Crystal, Space group, Case, Theory, Remark, Result, experiment
Na3Ag4F8, C2/m, -, DFT-r2SCAN, -, "Drude plasma energy ħΩ_p 1.40 eV; square root of the mean-square Fermi velocity 1.31 ×10⁵ m/s; electrical resistivity times electron MFP 44.6 ×10⁻¹⁶ Ω m²; lowest Drude plasma frequency 0.90 eV; ωp,max 1.90 eV; ρλ along the most favorable axis 26.1 ×10⁻¹⁶ Ω m²", -
Ge3P4, P-43m, on the lattice of Si3P4, MS2, -, computed lowest direct bandgap 0.391 eV, -
orthorhombic La4O4SeS2, "Amm2, orthorhombic", 300 K, DFT-r2SCAN, -, median vg of heat-carrying phonons along the κ_max direction 1.8 km s⁻¹; median τ of heat-carrying phonons along the κ_max direction 11 ps, -
Sc2TiIn, Cmcm, -, DFT-r2SCAN, -, elastic constant C11 114 GPa; elastic constant C12 52.6 GPa; elastic constant C13 42.1 GPa; elastic constant C22 137 GPa; elastic constant C23 40.9 GPa; elastic constant C33 144 GPa, -
rhombohedral HfLu2MgO6, "R3, rhombohedral", -, DFT-HSE06, -, computed bandgap 6.34 eV, -
"ThRh3(111) [Pm-3m] deposited on Cu(111) [Fm-3m], coincidence cell 2", -, -, r²SCAN+rVV10, -, interface separation energy 3.40 J/m2; d_min (film–substrate) 2.46 Å; V_CPD -0.978 eV, -
BaSrLuFeO6, F-43m, -, TM, -, maximum atom-resolved spin moment 2.330 Bohr magnetons, -
monoclinic Fe2InCu3S6, "C2, monoclinic", -, DFT-r2SCAN, not the ground state; doubtful: it includes the strain energy of another functional's geometry, "E_mix (ref. CuInS2 and CuFeS2, both P-4m2) -137.3 meV per atom", -
monoclinic ordered Mo0.25W0.75O3, "Pm, monoclinic", "(001) biaxial strain, ε = +1.6%", PET-MAD-S 1.6 (machine-learned potential), -, lowest optical phonon frequency at Γ (imaginary shown as negative) -195.2 1/cm, -
monoclinic Ga2Ni2MgLa, "C2/m, monoclinic", -, DFT-PBEsol, -, average volume per atom 17.6 Å³/atom, -
BaCu2SnSeS3, P1, "(010) surface, ending in half a plane of Ba over S, from the bulk band edges", DFT-HSE06, -, surface ionization energy 4.06 eV, -
tetragonal Ga2Y4N, "I4/mmm, tetragonal", -, DFT-r2SCAN, -, E_form -0.94 eV per atom, -
trigonal Ca2SrRb3Cl9, "P-3m1, trigonal", -, r²SCAN+rVV10 shifted to the HSE06 gap, -, long-wavelength refractive index 1.60; high-frequency relative permittivity 2.58; real refractive index (589 nm) 1.62; long-wavelength Δn 0.001; birefringence value (Δn) at λ = 589 nm 0.002; Abbe coefficient 46, -
trigonal Hg4Zn2Se5Te, "P3m1, trigonal", -, SOGGA, -, average volume per atom 27.3 Å³/atom, -
Mg3Al2O6, R3m, -, evGW0@r²SCAN, -, computed lowest direct bandgap 6.403 eV, -
MnSe2, P-3m1, -, DFT-HSE06, -, electronic DOS in a window of about ±0.2 eV centered on the Fermi energy 0.227 states/eV per atom; spin polarisation near the Fermi level 94.82 %; maximum atom-resolved spin moment 3.702 Bohr magnetons, "MnSe2 (pyrite, Pa-3): ordered moment 5 μB (for Mn)"
rhombohedral FeCaSb2O6, "R3, rhombohedral", in the CaFeBi2O6 lattice, DFT-r2SCAN, -, average nearest-neighbor distance ⟨dNN⟩ 2.095 Å; ⟨d⟩ from the Sb site to its 6 NNs 2.173 Å, -
tetragonal CaRb2P4O12, "I-4, tetragonal", -, r²SCAN shifted to the HSE06 gap, -, direct absorption edge (α = 1 μm⁻¹) 8.37 eV; computed absorption onset relative to the band gap 0.75 eV; direct absorption edge (α = 10 μm⁻¹) 9.20 eV; direct contribution to the absorption coefficient at 589 nm 0.00 per μm; theoretical maximum power conversion efficiency of a 0.5 μm thick solar cell from direct absorption 0.0 %, -
tetragonal Ti2LaBa2O7, "I4/mmm, tetragonal", -, r²SCAN+U, -, average Bader volume of Ba 23.0 Å^3; average Bader volume of La 17.8 Å^3; average Bader volume of Ti 7.1 Å^3; average Bader volume of O 13.0 Å^3, -
amorphous As0.45Te0.32Se0.23, -, -, r²SCAN with HSE06's shift, "a learned potential made the glass; this method failed a lab check: Tauc gap, between like materials", computed Tauc optical gap 0.945 eV, -
RbLiCuAs, P21/m, +3% biaxial strain in the (001) plane, TASK, doubtful, harmonic average of the effective mass of holes over crystal directions 0.553 m_e, -
tetragonal PtRh2Cu, "I-4m2, tetragonal", -, DFT-PBEsol, -, E_form -0.03 eV per atom, -
monoclinic PmPr2Cs3S6, "C2/m, monoclinic", Cs-on-Pr antisite defect, r²SCAN+rVV10 with HSE06 band edges, further charges may be stable, full width at half maximum of the emission band at 300 K for electron capture at charge -1 0.40 eV, -
monoclinic CrBaSe2F, "P21/m, monoclinic", 600 K, DFT-r2SCAN, -, size of cubic forces relative to harmonic forces in per cent for classical thermal motion 27; 100 × τ_4ph⁻¹/τ_total⁻¹ for heat-carrying modes 17; off-diagonal contribution to lattice thermal conductivity in percent 13, -
triclinic ordered BaHf0.5Zr0.5SiO5, "P-1, triclinic", -, MACE-MPA-0 (machine-learned potential), doubtful: the cell and its end members may not have kept one structure, "E_mix (ref. BaHfSiO5 and BaZrSiO5, both C2/c) 0.391 meV per atom", -
tetragonal PdBaGe3, "I4mm, tetragonal", uniaxially strained by -1% along [110], MS0, -, electronic DOS in a window of about ±0.2 eV centered on the Fermi energy 0.372 states/eV per atom; energy relative to the unstrained structure 0.225 meV per atom; axial stress under uniaxial loading (tensile positive) -0.680 GPa, -
hexagonal GaNi3Ge2(0001), "P6/mmm, hexagonal", -, RPBE, -, RPBE-calculated hydrogen adsorption energy ΔE_H* -0.439 eV; *CO adsorption energy ΔE from RPBE -1.25 eV; relative adsorption energy Ead(H) − Ead(CO) at the RPBE level 0.82 eV, -
monoclinic ordered K0.5Na0.5H2N, "Pm, monoclinic", -, SCAN+rVV10, doubtful: the cell isn't fully relaxed, CBM effective mass 0.44 m_e, -
Cs3Mg2Cl7, I4/mmm, -, DFT-HSE06, -, computed bandgap 6.06 eV, -
monoclinic Mn3CoFe2, "P2/m, monoclinic", under 4 GPa, v2-sregTM, -, electronic DOS in a window of about ±0.4 eV centered on the Fermi energy 1.102 states/eV per atom; maximum atom-resolved spin moment 1.467 Bohr magnetons, -
quartz (SiO2), "P3221, trigonal", O monovacancy, DFT-HSE06, further charges may be stable, (0/+2) defect level above the top of the valence band 2.42 eV; (0/+2) defect level below the bottom of the conduction band 5.39 eV, -
rhombohedral V2Ta2PbO11, "R-3m, rhombohedral", -, OFR2, -, threshold energy for strong absorption (10 per micrometer) 3.323 eV; optical reflectivity at a wavelength of 589 nm 18.15 %; real refractive index (589 nm) 2.484; extinction coefficient κ (λ = 589 nm) 0.000; real refractive index (193 nm) 1.849; extinction coefficient κ (λ = 193 nm) 1.474, -